{"compound": "Mg4RhGe", "space_group": "C2/c, no. 15", "method": "r2SCAN", "ε″ (interband, 0.5 eV)": 51, "ε″ (interband, 0.75 eV)": 28, "ε″ (interband, 1 eV)": 28, "ε″ (interband, 1.25 eV)": 30, "ε″ (interband, 1.5 eV)": 26, "ε″ (interband, 2 eV)": 22}
{"compound": "Cs2SnI2Br4", "space_group": "I4/mmm, no. 139", "method": "r2SCAN+rVV10", "ab-plane hole mass [m_e]": 1.8, "c-axis hole mass mh,c [m_e]": 0.75}
{"compound": "BiOI on Mo0.5W0.5Se2", "method": "HSE06 with r2SCAN's spin-orbit shift", "theoretical band gap of Mo0.5W0.5Se2 [eV]": 1.759, "theoretical band gap of BiOI [eV]": 2.015}
{"compound": "Pnma Ca2Sn(001) on P3221 SiO2(10-10)", "method": "r2SCAN+rVV10", "shortest nearest-neighbor distance across the interface [Å]": 2.19}
{"compound": "NaGaUCl6", "space_group": "P-31c, no. 163", "method": "r2SCAN+U", "me* (DOS) [m_e]": 16, "effective density of states at the conduction band edge at 300 K [cm⁻³]": 1.7e+21, "energy offset of the next same-spin conduction band [eV]": 0.00, "E_CBM(opposite spin) − E_CBM [eV]": 0.93, "hole effective mass [m_e]": 2.5, "valence-band density-of-states effective mass [m_e]": 1.8}
{"compound": "Co3Si", "space_group": "Fm-3m", "method": "PBEsol+SOC", "net magnetization [μ_B/atom]": 0.93}
{"compound": "Ba6AlBiSb", "space_group": "P-6, no. 174", "method": "vdW-DF", "remark": "doubtful: it includes the strain energy of another functional's geometry", "E_form [eV atom⁻¹]": -0.74}
{"compound": "SrZrO3", "space_group": "Pnma", "method": "r2SCAN", "u_rms(Sr) along a at 298 K [Å]": 0.089, "Sr rms displacement from equilibrium along b, ⟨u_b²⟩^(1/2), at 298 K [Å]": 0.086, "root-mean-square displacement of strontium along the c axis at 298 K [Å]": 0.083, "u_rms(Zr) along a at 298 K [Å]": 0.057, "Zr rms displacement from equilibrium along b, ⟨u_b²⟩^(1/2), at 298 K [Å]": 0.058, "root-mean-square displacement of zirconium along the c axis at 298 K [Å]": 0.058}